DFT results

CsLi2Br3 in P-4m2 by HSE06 (remark: doubtful) -> directionally averaged hole effective mass (harmonic mean) 1.732 m_0
SrSeF6 in C2/m by SG4 (remark: doubtful) -> directionally averaged hole effective mass (harmonic mean) 1.415 m_0